Computed values

crystal  space group  functional  remark  result
monoclinic Bi$_{2}$ZnZrO$_{6}$  P2$_{1}$/c, no. 14  r2SCAN+rVV10  -  conventional cell volume 549.2 Å³; number of atoms in the cell 40
CrVO4-type InVO$_{4}$  -  GGA-PBEsol  -  conventional cell volume (24 atoms) 325.7 Å³; volume per atom 13.57 Å³
trigonal GaAl$_{2}$PAs$_{2}$  P3m1, no. 156  GGA-PBEsol  -  conventional cell volume (6 atoms) 132.0 Å³; volume per atom 21.99 Å³
MgSiO3  R3c  rigid-ion Morse (force field)  -  conventional cell volume (hexagonal axes) 266.9 Å³; number of atoms in the cell 30
Ag6SiO4(SO4)  I41/amd  r2SCANh  -  conventional cell volume (64 atoms) 869.1 Å³
Pd2Cu2In  C2/m  r²SCAN  -  conventional cell volume 146.8 Å³; number of atoms in the cell 10; volume per atom 14.68 Å³
rhombohedral GeC  R3m, no. 160  PET-OMat-S (machine-learned potential)  -  conventional cell volume (hexagonal axes, 54 atoms) 658.9 Å³
tetragonal V$_{12}$Cr$_{2}$FeRu  I4/mmm, no. 139  PET-OMat-S (machine-learned potential)  -  conventional cell volume (Z = 2) 412.2 Å³
tetragonal VIr$_{4}$Fe$_{3}$  I4/mmm, no. 139  PET-OMat-S (machine-learned potential)  not the ground state; doubtful: it relaxed to a cell whose proportions differ from the given one's by over 8%  conventional cell volume (16 atoms) 211.6 Å³
cubic LiY$_{6}$Mg$_{22}$  Fm-3m, no. 225  r²SCAN  -  conventional cell volume (116 atoms) 2850 Å³
monoclinic Zr$_{2}$SeTe$_{3}$  Pm, no. 6  r2SCAN+D3(BJ)  -  conventional cell volume 178.3 Å³; number of atoms in the cell 6
rhombohedral Ti$_{3}$N  R-3c, no. 167  GFN1-xTB (tight binding)  -  conventional cell volume (hexagonal axes) 328.6 Å³; number of formula units Z 6
tetragonal BeMg$_{4}$Se$_{5}$  I-4, no. 82  r²SCAN  -  conventional cell volume 484.4 Å³; number of formula units Z 2; volume per atom 24.22 Å³
orthorhombic InB$_{3}$Sb$_{4}$  Pmm2, no. 25  GGA-PBE  -  conventional cell volume (8 atoms) 175.8 Å³
tetragonal RaBaFeWO$_{6}$  I-4m2, no. 119  r2SCAN+U  -  conventional cell volume 279.0 Å³; number of atoms in the cell 20
monoclinic NaGaP$_{2}$S$_{7}$  C2, no. 5  PET-OMat-S (machine-learned potential)  -  conventional cell volume 559.2 Å³; number of formula units Z 2